Calculations on TaNbPt (Fmm2) with DFT-r2SCAN yield a states at Fermi level with spin-orbit coupling of 0.78 per eV per atom and a cohesive energy with spin-orbit coupling of 6.80 eV/atom.
Calculations on Ge on Sb's site in Nb2Ir2GaSb (I-42d) (in the growth that favours it most) with r2SCAN with HSE06 band edges yield a formation energy with Fermi level in mid gap of 0.18 eV.
Calculations on a Hf2TiN(10-10) slab (P63/mmc) (slab: large) with DFT-r2SCAN yield an adsorption energy of Cl by r2SCAN of -3.19 eV, an adsorption energy of OH by r2SCAN of -2.85 eV and an adsorption energy of Cl less that of OH by r2SCAN of -0.34 eV.
Calculations on Al5NP3Sb (Cm) with SevenNet-l3i5 (machine-learned potential) yield a formation energy of -0.51 eV per atom.
Calculations on N-site P in Hf6NO (P-31c) (substituted fraction x = 1/4) with DFT-HSE06 yield a density of states within about 0.4 eV of the Fermi level of 0.382 states/eV per atom.
Calculations on Cu2Au4Zn5 (P2/m) with DFT-r2SCAN yield a mean Bader basin volume (Cu) of 11.5 Å³, a mean Bader basin volume (Au) of 20.1 Å³ and a mean Bader basin volume (Zn) of 13.0 Å³.
With DFT-HSE06, we obtain for Ba2Au2Sn (C2/m) a density of states within about 0.4 eV of the Fermi level of 0.282 states/eV per atom.
With DFT-r2SCAN, we obtain for Sc4In2O9 (P-3c1) a highest polar longitudinal frequency of 692 cm-1.
With DFT-PBEsol, we obtain for Be4SO3 (Amm2) ((001) biaxial strain, ε = +2%) a theoretical band gap of 2.96 eV.
With r2SCAN+rVV10, we obtain for Na2AuBi (Cmcm) an elastic constant (C11) of 53.4 GPa, an elastic constant (C12) of 11.2 GPa, an elastic constant (C13) of 5.2 GPa, an elastic constant (C22) of 54.9 GPa, an elastic constant (C23) of 31.6 GPa and an elastic constant (C33) of 55.3 GPa.
With r2SCAN+rVV10 shifted to the HSE06 gap, we obtain for LiBaLaBr6 (P-31c) a refractive index at 589 nm (across c) of 1.81 and a refractive index at 589 nm (along c) of 1.79.
With DFT-r2SCAN, we obtain for aluminum nitride (R3m) (at T = 300 K) a frequency below which heat is carried in 100 nm grains (50%) of 278 cm-1 and a frequency below which heat is carried in 100 nm grains (90%) of 459 cm-1.
With DFT-r2SCAN, we obtain for D019 MoRh3 (P63/mmc) a field gradient Vzz (Mo) of -2.31 ×10²¹ V/m², a field gradient's asymmetry (Mo) of 0.00, a quadrupole coupling size (Mo) of 1.23 MHz, a highest NQR line (Mo) of 0.369 MHz, a field gradient Vzz (Rh) of 1.51 ×10²¹ V/m² and a field gradient's asymmetry (Rh) of 0.45.
With DFT-r2SCAN, we obtain for TiPd2 (I4/mmm) (pressurized to 10 GPa) a volume of 14.5 Å³ per atom.
With r2SCAN+U, we obtain for RaCuCmO2(BO3) (P4bm) a theoretical least direct gap of 1.28 eV and a theoretical band gap with spin-orbit coupling of 0.68 eV.
Calculations on RbLiNpS3 (Cmcm) with r2SCAN+rVV10 yield a distance to the next valence band of its spin of 0.03 eV.
With DFT-HSE06, we obtain for ZnMn2Ti3(PO4)6 (R3) a formation energy of -2.53 eV per atom.
With DFT-r2SCAN, we obtain for the (110) surface of Al2GeO5 (Cmcm) (ending in 2 O over O, from the bulk band edges) a surface electron affinity of 2.72 eV.
With r2SCAN+rVV10, we obtain for Ni2SbSe2 (P63/mmc) a states at the Fermi level per eV per atom of its element (Ni 3d) of 0.39, a states at the Fermi level per eV per atom of its element (Sb 5s) of 0.017, a states at the Fermi level per eV per atom of its element (Sb 5p) of 0.14 and a states at the Fermi level per eV per atom of its element (Se 4p) of 0.48.
With DFT-r2SCAN, we obtain for Y8Ge3PS4 (R-3m) a states at the Fermi level of 0.17 per eV per atom.
Calculations on Ti4Mo (I4/m) with DFT-r2SCAN yield a states at the Fermi level per eV per atom of its element (Ti 3d) of 1.31 and a states at the Fermi level per eV per atom of its element (Mo 4d) of 0.50.
Calculations on C6H11Cl3O2 (P21) with GW (G₀W₀@r2SCAN) yield a theoretical least direct gap of 9.20 eV, a quasiparticle weight at valence top of 0.82 and a quasiparticle weight at conduction bottom of 0.84.
With r2SCAN+U, we obtain for SrCaCuO3 (Imm2) a mean Bader basin volume (Sr) of 15.4 Å³, a mean Bader basin volume (Ca) of 12.1 Å³, a mean Bader basin volume (Cu) of 11.7 Å³ and a mean Bader basin volume (O) of 13.9 Å³.
With r2SCAN+rVV10 shifted to the HSE06 gap, we obtain for KCeHg2Br8 (P-1) an onset of direct absorption at 1 per μm of 5.03 eV, a theoretical onset above band gap of 1.91 eV, an onset of direct absorption at 10 per μm of 5.42 eV, a direct absorption at 589 nm of 0.00 per μm and an efficiency of an ideal solar cell 0.5 μm thick by direct absorption of 0.4 %.
With DFT-r2SCAN, we obtain for MnNi3Ga2 (P-3m1) (spins parallel) a volume of 12.0 Å³ per atom.
Calculations on Mg3Fe2O7 (Cmc21) (at T = 300 K) with r2SCAN+U yield a lattice thermal conductivity of 3.8 W/(m K), an isotopically pure lattice thermal conductivity of 3.9 W/(m K), a lattice thermal conductivity in 100 nm grains of 3.1 W/(m K), a lattice thermal diffusivity of 1.2 mm²/s, an isochoric heat capacity of 3.22 MJ/(m³ K) and a heat capacity weighted anharmonic linewidth percent of frequency of 2.5.
With r2SCAN+rVV10, we obtain for C9H17NO2 (P-1) an electrons per atom (filled shells, C 2p) of 2.9, a band centre from the valence band top (filled shells, C 2p) of -4.10 eV, an electrons per atom (filled shells, H 1s) of 0.7, a band centre from the valence band top (filled shells, H 1s) of -4.61 eV, an electrons per atom (filled shells, O 2p) of 4.8 and a band centre from the valence band top (filled shells, O 2p) of -2.89 eV.
With r2SCAN+rVV10, we obtain for Cmcm NiB(110) on R-3m KHoS2(10-14) (remark: this method failed a lab check: work of separation) a work of separation of 1.72 J/m².
Calculations on ScMg2Rh (P4mm) with DFT-r2SCAN yield a reflectance (450 nm) of 49 %, a reflectance (550 nm) of 49 %, a reflectance (633 nm) of 54 % and a reflectance (650 nm) of 55 %.
Calculations on KCd4As3 (R-3m) with r2SCAN+SOC (remark: The undoped crystal's own electrons and holes change the coefficient by 10 μV/K or more up to 10¹⁹ per cm³ at 300 K, up to 10²⁰ at 600 K and up to 10²⁰ at 900 K, and the second set's often at heavier doping and lower temperature too. Those values, of which some even have their sign reversed, hang on the gap, and on giving electrons and holes the same relaxation time. r2SCAN usually makes a gap too narrow) yield a undoped Seebeck coefficient (300 K) of -103 μV/K, a undoped Seebeck coefficient (600 K) of -84 μV/K and a undoped Seebeck coefficient (900 K) of -73 μV/K.
With DFT-r2SCAN, we obtain for W2V2Si3Ge (Pm) a volume of 14.3 Å³ per atom.
Calculations on FeCoB (Pmma) with DFT-r2SCAN yield a states at the Fermi level per eV per atom of its element (Fe 3d) of 0.71, a states at the Fermi level per eV per atom of its element (Co 3d) of 0.53 and a states at the Fermi level per eV per atom of its element (B 2p) of 0.11.